Simulation summary

Cs3HoY2Se6 (#12); r²SCAN+rVV10 (remark: 4f levels left out); energy above hull 1 meV/atom; density 5.29 g/cm³
C10H8ClN3O4 (P21); r²SCAN+rVV10; energy above hull 359 meV/atom; cohesive energy 4.96 eV/atom; density 1.68 g/cm³
NiNpMoO6 (#163); r²SCAN+U; energy above hull 190 meV/atom; density 7.74 g/cm³
KSr2LaSe4 (#10); r²SCAN+rVV10; energy above hull 50 meV/atom; cohesive energy 4.67 eV/atom; density 4.54 g/cm³
sillenite Bi12CoO20; r²SCAN+U; energy above hull 14 meV/atom; density 9.06 g/cm³; formation energy with spin-orbit coupling -1.181 eV/atom
PbTeF6 (P21/c); r²SCAN; energy above hull 0.0 meV/atom; cohesive energy 3.69 eV/atom; density 6.08 g/cm³; formation energy with spin-orbit coupling -2.334 eV/atom [experiment: PbTeF6 (phase not stated): density 6.04 g/cm³ (powder, monoclinic, calculated from lattice parameters)]
FrNp2O6 (#2); r²SCAN+U; energy above hull 0.0 meV/atom; density 7.45 g/cm³
RbTiP2O7 (#14); r²SCAN+U; energy above hull 0.0 meV/atom; density 3.28 g/cm³
K4IrO4 (#12); r²SCAN; energy above hull 0.0 meV/atom; cohesive energy 3.83 eV/atom; density 4.02 g/cm³; formation energy with spin-orbit coupling -1.399 eV/atom
LiNiSi4O10 (#13); r²SCAN+U; energy above hull 71 meV/atom; density 2.56 g/cm³
double perovskite tricalcium tellurate; r²SCAN; energy above hull 0.0 meV/atom; cohesive energy 5.17 eV/atom; density 4.40 g/cm³; formation energy with spin-orbit coupling -2.611 eV/atom
KLi2CeI6 (R3); r²SCAN+U; energy above hull 41 meV/atom; density 4.03 g/cm³
portlandite calcium dihydroxide; r²SCAN+rVV10; energy above hull 0.0 meV/atom; cohesive energy 4.57 eV/atom; density 2.34 g/cm³ [experiment: cohesive energy 2097.9 kJ/mol (298 K, enthalpy of atomisation at 298.15 K), density 2.244 g/cm³ (X-ray diffraction)]
NiN2S2 (#12); r²SCAN+rVV10; energy above hull 96 meV/atom; cohesive energy 4.33 eV/atom; density 2.78 g/cm³
C7H2N4O4 (#14); r²SCAN+rVV10; energy above hull 708 meV/atom; cohesive energy 5.12 eV/atom; density 1.79 g/cm³
Sr5InSe6 (#12); r²SCAN+rVV10; energy above hull 77 meV/atom; cohesive energy 4.40 eV/atom; density 4.78 g/cm³
Fr2KMoCl6 (#225); r²SCAN+U+rVV10; energy above hull 0.0 meV/atom; density 4.19 g/cm³; formation energy with spin-orbit coupling -1.946 eV/atom
SrNiTi(PO4)3 (#146); r²SCAN+U; energy above hull 66 meV/atom; density 3.55 g/cm³
NaGdRe4O16·4H2O (#118); r²SCAN; energy above hull 4 meV/atom; cohesive energy 4.98 eV/atom; density 4.67 g/cm³; formation energy with spin-orbit coupling -1.712 eV/atom
Rb2Mo2O5(C2O4)2·2H2O (#14); r²SCAN+U+rVV10; energy above hull 92 meV/atom; density 3.06 g/cm³
C8H8Cl2N2 (#14); r²SCAN+rVV10; energy above hull 248 meV/atom; cohesive energy 4.80 eV/atom; density 1.54 g/cm³
BaUI6 (#9); r²SCAN+rVV10; energy above hull 26 meV/atom; cohesive energy 3.54 eV/atom; density 5.03 g/cm³; formation energy with spin-orbit coupling -1.406 eV/atom
CuMgP2O7 (#2); r²SCAN; energy above hull 0.0 meV/atom; cohesive energy 5.24 eV/atom; density 3.69 g/cm³
LaCr(PO4)2 (#147); r²SCAN+U; energy above hull 21 meV/atom; density 4.42 g/cm³
aluminium antimonate (#109); r²SCAN; energy above hull 0.0 meV/atom; cohesive energy 5.23 eV/atom; density 5.76 g/cm³; formation energy with spin-orbit coupling -2.307 eV/atom
Li2LaAtO6 (#148); r²SCAN; energy above hull 41 meV/atom; density 5.71 g/cm³; formation energy with spin-orbit coupling -1.672 eV/atom
K2AgAsO4 (#82); r²SCAN; energy above hull 23 meV/atom; cohesive energy 3.84 eV/atom; density 4.01 g/cm³
Cs2HfTe3 (#63); r²SCAN+rVV10; energy above hull 0.0 meV/atom; cohesive energy 3.85 eV/atom; density 5.23 g/cm³; formation energy with spin-orbit coupling -1.224 eV/atom
NaMnBi (#129); r²SCAN+rVV10; energy above hull 0.0 meV/atom; cohesive energy 2.72 eV/atom; density 6.18 g/cm³; formation energy with spin-orbit coupling -0.314 eV/atom
Li3ReH8 (#8); r²SCAN; energy above hull 0.0 meV/atom; cohesive energy 2.92 eV/atom; density 3.61 g/cm³; formation energy with spin-orbit coupling -0.328 eV/atom
KCuZrSe3 (#63); r²SCAN; energy above hull 0.0 meV/atom; cohesive energy 4.33 eV/atom; density 4.90 g/cm³
LiCm(CN2)2 (#11); r²SCAN; energy above hull 6 meV/atom; cohesive energy 5.77 eV/atom; density 5.78 g/cm³; net moment 0.00 μB per formula unit; formation energy with spin-orbit coupling -0.789 eV/atom